## Cu₃AsS₄ (P4̄3m, no. 215)
DFT (r2SCAN) results
cell volume: 145.4 Å³
number of formula units Z: 1
volume per atom: 18.17 Å³

## diamond cubic Si (Fd-3m)
CHGNet 0.3.0 (machine-learned potential) results
unit cell volume (8 atoms): 162.9 Å³
volume per atom: 20.36 Å³

## Sc6Bi2SbTe3 (C2/m)
DFT (r2SCAN) results
unit-cell volume: 626.2 Å³
number of atoms in the cell: 24

## Rh₆VMg₅ (Cmmm, no. 65)
DFT (r2SCAN) results
unit cell volume: 346.9 Å³
number of formula units Z: 2

## C₂Si (P3m1, no. 156)
DFT-PBEsol results
cell volume V (Z = 2): 53.11 Å³

## Ag₂BaSiSe₄ (I4̄2m, no. 121)
r2SCAN+D3(BJ) results
unit cell volume: 410.5 Å³
number of atoms in the cell: 16
volume per atom: 25.66 Å³

## RuCuSrO₅ (C2/c, no. 15)
DFT (r2SCAN) results
unit cell volume: 403.2 Å³
number of atoms in the cell: 32

## Mo₄VSi₁₀ (I4/mmm, no. 139)
revTPSS results
cell volume V (30 atoms): 393.6 Å³